First-principles data

InZn (space group P6̄m2) by CHGNet 0.3.0 (machine-learned potential) → cell volume 44.48 Å³, number of formula units Z 1
Al₂Ca₂SrGe₂ (space group Immm) by r2SCAN → unit-cell volume 362.3 Å³, number of formula units Z 2
La5Pb3N (space group I4/mcm) by PBE → unit-cell volume (Z = 4) 1157 Å³
NbTiC (space group P3m1) by PBE → volume of the conventional unit cell 40.72 Å³, number of atoms in the cell 3, volume per atom 13.57 Å³
NaCoF3 (space group Cmcm) by PET-OMat-S (machine-learned potential) → cell volume (20 atoms) 238.8 Å³
Ga₂Te₃ (space group I4₁md) by rev-vdW-DF2 → unit cell volume (Z = 4) 716.3 Å³
Co₂NiCaO₆ (space group C2/m) by r2SCAN → unit cell volume 220.4 Å³, number of formula units Z 2
Pb₃SSe₂ (space group Immm) by r2SCAN → volume of the conventional unit cell 339.6 Å³, number of formula units Z 2
CoRh2Pt (space group I-4m2) by PBEsol → cell volume 105.9 Å³, number of atoms in the cell 8
InZnGeN₃ (space group Cc) by r2SCAN → volume of the conventional unit cell (48 atoms) 607.7 Å³, volume per atom 12.66 Å³
Zr₂Hf₂P (space group P3̄m1) by rMS-RPBEl → cell volume V 107.2 Å³, number of atoms in the cell 5
Ni₂CuCo (space group P2/m) by r2SCAN → unit cell volume (Z = 2) 86.41 Å³
Li4CaBi2 (space group R-3m) by r2SCAN → volume of the conventional unit cell (hexagonal axes) 484.9 Å³, number of atoms in the cell 21
Heusler SnCuRh₂ by MACE-MPA-0 (machine-learned potential) → unit cell volume (16 atoms) 240.9 Å³
ZrSnCl₆ (space group R3̄) by HSEsol → unit cell volume (hexagonal axes, Z = 3) 658.0 Å³
Ta₂Mn₃O₈ (space group I4₁/a) by optB88-vdW → volume of the unit cell (104 atoms) 1249 Å³, volume per atom 12.01 Å³
Ti6Ni7 (space group R-3m) by r2SCAN → unit cell volume (hexagonal axes, Z = 3) 505.8 Å³, volume per atom 12.97 Å³
Pb2HfTiO6 (space group P4/mmm) by PBE → cell volume V 133.6 Å³, number of atoms in the cell 10, volume per atom 13.36 Å³
Cu₅SbTe₂ (space group I4/mmm) by r²SCAN+rVV10 → unit cell volume (Z = 2) 297.7 Å³, volume per atom 18.61 Å³
Cu₈Co (space group I4/mmm) by HSE06 → unit cell volume 217.3 Å³, number of formula units Z 2
Mn2AlC (space group P63/mmc) by r2SCAN → cell volume V (Z = 2) 90.32 Å³
Al₄NiSi (space group P4/mmm) by HSE06 → volume of the unit cell 97.79 Å³, number of atoms in the cell 6, volume per atom 16.30 Å³
ordered Ba₀.₅Sr₀.₅PbSe₂ (space group P2/m) by optB88-vdW → volume of the conventional unit cell 255.8 Å³, number of atoms in the cell 8, volume per atom 31.97 Å³
K4AtO6 (space group R-3c) by r2SCAN → conventional cell volume (hexagonal axes) 1224 Å³, number of atoms in the cell 66, volume per atom 18.54 Å³
CoMn₆LaO₁₂ (space group C2/m) by PBE+U → volume of the unit cell (40 atoms) 430.4 Å³, volume per atom 10.76 Å³
ordered W₀.₅Mo₀.₅C (space group Pmm2) by HISS → volume of the unit cell (4 atoms) 40.36 Å³
TaMnBaO₅ (space group P1̄) by r²SCAN+U → cell volume V (16 atoms) 219.0 Å³
TaVS5 (space group P2/m) by PET-MAD-S 1.6 (machine-learned potential) → volume of the conventional unit cell (Z = 2) 293.0 Å³
SnGe₂Si (space group Cm) by vdW-DF-C09 → unit cell volume 408.9 Å³, number of formula units Z 4
ordered YClI₁.₅Br₀.₅ (space group P1) by rVV10 → unit cell volume 304.8 Å³, number of atoms in the cell 8, volume per atom 38.10 Å³
YB₆ (space group Pm3̄m) by r²SCAN+D3 → volume of the conventional unit cell (7 atoms) 67.69 Å³, volume per atom 9.670 Å³
Zn₃AuPd₂ (space group P4/mmm) by rSCAN (remark: doubtful: it relaxed to a cell whose proportions differ from the given one's by over 8%) → unit cell volume (Z = 1) 87.28 Å³, volume per atom 14.55 Å³